Computed values

Crystal, Symmetry, Case, Method, "Mean relative phonon linewidth at 300 K (BTE, r2SCAN) [%]", Ratio of coherence conductivity κc to total lattice thermal conductivity κL at 300 K (BTE with the r2SCAN functional) [%]
ZnGe5As2, P-4m2, temperature: 300, Boltzmann equation in r2SCAN, 0.57, 1.41
MoZn3, Pm-3m, temperature: 300, Boltzmann equation in r2SCAN, 0.50, 1.00